Simulation summary

Calculations on In-site Mg (Mg_In) in Ag1 As1 In2 S2 [I-4m2] (at the defect's most favorable μ limit) with r²SCAN+rVV10 with HSE06 band edges yield a defect formation energy E^f for a mid-gap Fermi level of 1.35 eV.

Calculations on PtAg7 [Fm-3m] with PBEsol + spin-orbit coupling yield a plasma frequency ωp of 6.0 eV, a Fermi velocity vF (rms) of 1.00 ×10⁶ m/s, a density of states at the Fermi level for both spins of 0.22 per eV per atom, a total e–ph coupling constant of 0.09, a transport EPC parameter of 0.09 and an energy below which phonons contribute 50% of the transport coupling constant λtr of 13 meV.

Calculations on F6 Sc1 Tl1 [R-3] (P = 10 GPa) with AM05 yield a computed energy band gap of 4.08 eV.

Calculations on the ZrSeS/MoTe2 vdW heterojunction with r²SCAN+rVV10 yield an interlayer adhesion energy of 15.7 meV/Å², an interlayer spacing of 3.54 Å and an interfacial dipole step ΔV of 0.198 eV.